r²SCAN gives MgCuSi [Imm2, orthorhombic] a colour CIELAB (L*) of 79, a colour CIELAB (a*) of -5, a colour CIELAB (b*) of -4 and a colour CIELAB (C*) of 6. r²SCAN predicts that DyCuSn [P63/mmc, hexagonal] has a colour CIELAB (L*) of 74, a colour CIELAB (a*) of 6, a colour CIELAB (b*) of 15 and a colour CIELAB (C*) of 17. r²SCAN predicts that Y2Ir3PtSi4 [P-4m2, tetragonal] has a colour CIELAB (L*) of 76, a colour CIELAB (a*) of 0.00, a colour CIELAB (b*) of 11 and a colour CIELAB (C*) of 11. r²SCAN gives cementite-type Pd3P a colour CIELAB (L*) of 78, a colour CIELAB (a*) of 1, a colour CIELAB (b*) of 8 and a colour CIELAB (C*) of 8.